DFT results

| Compound | Space group | System | Functional | Remark | Result | observed |
|---|---|---|---|---|---|---|
| Ca7Bi3O2 | Cmmm, no. 65 | - | r²SCAN+rVV10 | - | field gradient Vzz (O) 1.41 ×10²¹ V/m²; field gradient's asymmetry (O) 0.94; quadrupole coupling size (O) 0.875 MHz; highest NQR line (O) 0.234 MHz | - |
| Ti2PdIn | P4/mmm | - | r2SCAN | - | magnon bandwidth 449 meV | - |
| ZnAs | Pbca, no. 61 | - | r2SCAN | - | energy of formation -0.2 eV per atom | - |
| Sr2Ca2P2O | I4/mmm | electrons | HSE06+SOC | - | highest power factor over relaxation time (300 K) 2.9 ×10¹⁰ W/(m K² s); highest power factor over relaxation time (600 K) 7.6 ×10¹⁰ W/(m K² s); highest power factor over relaxation time (900 K) 13 ×10¹⁰ W/(m K² s) | - |
| YAg2SbS4 | P2/m, no. 10 | - | HSE06+SOC | - | undoped Seebeck coefficient (best conducting, 600 K) 412 μV/K; undoped Seebeck coefficient (best conducting, 900 K) 259 μV/K; undoped Seebeck coefficient (second, 600 K) -482 μV/K; undoped Seebeck coefficient (second, 900 K) -270 μV/K; undoped Seebeck coefficient (third, 600 K) 34 μV/K; undoped Seebeck coefficient (third, 900 K) 75 μV/K | - |
| Mo5Si3(110) [I4/mcm] on a RbLaS2(10-11) [R-3m] substrate | - | - | r²SCAN+rVV10 | this method failed a lab check: work of separation | work of separation 1.27 J/m² | - |
| zinc-blende BeO | - | (110) in-plane biaxial strain of +1% | DD-RSH-CAM | - | computed band gap 10.8 eV | unstrained BeO (wurtzite, P63mc): band gap 10.59 eV |
| Zr4O5N2 | P1, no. 1 | - | r2SCAN | - | hole mass (at 17° from [01−1]) 1.3 m_e; hole mass (at 15° from the normal to the bc plane) 1.9 m_e; hole mass (at 20° from [011]) 3.9 m_e | - |